Simulation summary

Task: estimate the r²SCAN+DMFT at 600 K with a fixed double counting, paramagnetic, from the conductivity under 0.5 eV result for Fe4B in Pm-3m, No. 221 (double counting: fixed, bands: r2scan, kelvin: 600, wavelength: 5000).
Answer: plasma energy ħω_p from σ1(ω) below 0.5 eV in dynamical mean-field theory 4.10 eV